Simulation summary

intermetallic YScPt (P6̄2m, no. 189) by PET-OMAD-S (machine-learned potential) => unit cell volume 196.4 Å³, number of formula units Z 3, volume per atom 21.82 Å³
CsO₃Cl (R3m, no. 160) by PBE+D3(BJ) => unit cell volume (hexagonal axes, 15 atoms) 302.6 Å³, volume per atom 20.17 Å³
Si₃GeO₈ (P1, no. 1) by PBEsol => unit cell volume 211.6 Å³, number of formula units Z 1
NaP2BiSe6 (P21) by MACE-MPA-0 (machine-learned potential) => unit cell volume 543.6 Å³, number of atoms in the cell 20
Sn2Zn2Se3Te (P4/mmm) by PBEsol => unit cell volume 188.3 Å³, number of atoms in the cell 8
cesium ruthenium iodide Cs₂RuI₆ (Fm3̄m, no. 225) by PBEsol => unit cell volume 1398 Å³, number of formula units Z 4
NbPdAu7 (Imm2) by r2SCAN => unit cell volume (Z = 2) 311.6 Å³
spinel Mn2TiO4 (Fd-3m) by r²SCAN+U => unit cell volume (Z = 8) 649.6 Å³, volume per atom 11.60 Å³
tantalum niobium chloride TaNbCl₈ (C2, no. 5) by PBE+D3(BJ) => unit cell volume 482.6 Å³, number of formula units Z 2, volume per atom 24.13 Å³
MgZn3S4 (P-43m) by r²SCAN+rVV10 => unit cell volume 160.9 Å³, number of formula units Z 1
intermetallic InBi (P6₃mc, no. 186) by MACE-MPA-0 (machine-learned potential) => unit cell volume 157.2 Å³, number of formula units Z 2
intermetallic Pt₂AuAl (P4/mmm, no. 123) by HSE06 => unit cell volume 60.90 Å³, number of formula units Z 1, volume per atom 15.22 Å³
Mg4Pb (P-3m1) by PBEsol => unit cell volume 120.3 Å³, number of formula units Z 1
intermetallic Pd₅Al₇ (I4mm, no. 107) by HSE06 => unit cell volume 396.8 Å³, number of formula units Z 2
Ti3PtZn2 (P4mm) by PET-OMat-S (machine-learned potential) => unit cell volume 95.36 Å³, number of atoms in the cell 6
WTeSe (C2/m) by r²SCAN+rVV10 => unit cell volume (Z = 4) 287.2 Å³, volume per atom 23.93 Å³